| formula | space group | functional | mean plasma frequency [eV] |
|---|---|---|---|
| Al10Ir2Ca | No. 63 | r2SCAN, from the Fermi surface | 2.58 |